Calculated properties

r²SCAN+rVV10 run on Ag3TaSe2S2 (Cmm2) (remark: without LO-TO splitting) finished: maximum zone-center phonon frequency (no LO-TO splitting) = 386 cm-1
PET-OMAD-S (machine-learned potential) run on B4HfLu (Pmmm, no. 47) (remark: without LO-TO splitting) finished: maximum zone-center phonon frequency (no LO-TO splitting) = 786 cm-1
MACE-MPA-0 (machine-learned potential) run on TaNb3As2P2 (Cm), -2.4% biaxial strain in the (001) plane (remark: without LO-TO splitting) finished: maximum zone-center phonon frequency (no LO-TO splitting) = 346 cm-1
DFT-PBEsol run on PtTa (P4/mmm, no. 123) (remark: without LO-TO splitting) finished: maximum zone-center phonon frequency (no LO-TO splitting) = 163 cm-1
DFT-PBEsol run on Mo5V3 (P4/mmm, no. 123), -0.5% biaxial strain in the (001) plane (remark: without LO-TO splitting) finished: maximum zone-center phonon frequency (no LO-TO splitting) = 308 cm-1
vdW-DF-C09 run on I2Br (C2), +3% uniaxial strain along [010] (remark: without LO-TO splitting) finished: maximum zone-center phonon frequency (no LO-TO splitting) = 171 cm-1
PET-OMat-S (machine-learned potential) run on Fe5Co6Al (Immm) (remark: without LO-TO splitting) finished: maximum zone-center phonon frequency (no LO-TO splitting) = 342 cm-1
DFT-PBEsol run on AuBa2P (Fm-3m, no. 225), +1.5% biaxial strain in the (111) plane, other dimensions held (remark: without LO-TO splitting) finished: maximum zone-center phonon frequency (no LO-TO splitting) = 143 cm-1
DFT-r2SCAN run on Ag6GeMnS8 (F-43m, no. 216) (remark: without LO-TO splitting) finished: maximum zone-center phonon frequency (no LO-TO splitting) = 386 cm-1
DFT-r2SCAN run on N2TeTh2 (I4/mmm, no. 139) (remark: without LO-TO splitting) finished: maximum zone-center phonon frequency (no LO-TO splitting) = 537 cm-1
PET-OMat-S (machine-learned potential) run on Au2RhZn3 (P4/mmm, no. 123) (remark: without LO-TO splitting) finished: maximum zone-center phonon frequency (no LO-TO splitting) = 191 cm-1
r²SCAN+rVV10 run on strontium indate (Pnma, no. 62) (remark: without LO-TO splitting) finished: maximum zone-center phonon frequency (no LO-TO splitting) = 611 cm-1
DFT-PBEsol run on F3NZn3 (Pm-3m, no. 221) (remark: without LO-TO splitting) finished: maximum zone-center phonon frequency (no LO-TO splitting) = 467 cm-1
DFT-r2SCAN run on CsF7InLu (Amm2, no. 38) (remark: without LO-TO splitting) finished: maximum zone-center phonon frequency (no LO-TO splitting) = 508 cm-1
DFT-PBEsol run on Ti4Ni4In2BiSb (I-4) (remark: without LO-TO splitting) finished: maximum zone-center phonon frequency (no LO-TO splitting) = 263 cm-1
optB88-vdW run on rock-salt TlBr (Fm-3m) (remark: without LO-TO splitting) finished: maximum zone-center phonon frequency (no LO-TO splitting) = 60 cm-1 [observed: TlBr (Pm-3m): zone-centre TO phonon 43 cm⁻¹ (infrared reflectivity oscillator fit)]